According to DFT-LDA, the (001) RbBeF<sub>3</sub> surface (P2<sub>1</sub>2<sub>1</sub>2<sub>1</sub>, No. 19) (6.3 Å slab) (remark: doubtful: it includes the strain energy of another functional's geometry) has a surface energy per unit area of 0.4 J m-2.

According to r2SCAN meta-GGA, the (110) ZrVSn surface (I4/mmm, No. 139) has a surface energy per unit area of 1.5 J m-2.

According to r2SCAN+rVV10, the (023) Zr<sub>4</sub>AlN<sub>2</sub> surface (Cmcm, No. 63) has a surface energy per unit area of 2.1 J m-2.

At the r2SCAN meta-GGA level, the (10-12) Y<sub>2</sub>CuAl<sub>3</sub> surface (P6<sub>3</sub>/mmc, No. 194) shows a surface energy per unit area of 1.4 J m-2.

According to HSE06 hybrid DFT, the (100) surface of HgZn4S3Se2 (Imm2) (3.9 Å film) has a surface energy per unit area of 0.3 J m-2.

According to r2SCAN meta-GGA, the (001) SnC<sub>6</sub>P<sub>2</sub>H<sub>18</sub>Cl<sub>4</sub> surface (P2<sub>1</sub>/c, No. 14) has a surface energy per unit area of 0.1 J m-2.

According to DFT (PBEsol), the (110) surface of Hf2C (Fd-3m) (8.1 Å film) has a surface energy per unit area of 3.1 J m-2.

At the r2SCAN meta-GGA level, the (210) La<sub>2</sub>InGe<sub>2</sub> surface (P4/mbm, No. 127) shows a surface energy per unit area of 0.8 J m-2.

According to r2SCAN+rVV10, the (010) CuHg<sub>2</sub>Te<sub>3</sub> surface (Imm2, No. 44) has a surface energy per unit area of 0.3 J m-2.

According to r2SCAN+rVV10, the (010) germanium diselenide surface (I2<sub>1</sub>2<sub>1</sub>2<sub>1</sub>, No. 24) has a surface energy per unit area of 0.3 J m-2.

At the r2SCAN meta-GGA level, the (110) surface of TmNi4In (F-43m) (ending in half a plane of Ni over TmNi2In) shows a surface energy per unit area of 1.8 J m-2.

At the r2SCAN meta-GGA level, the (010) Sc<sub>2</sub>TiRu<sub>3</sub>Si<sub>3</sub> surface (Amm2, No. 38) (17.4 Å slab) shows a surface energy per unit area of 2.3 J m-2.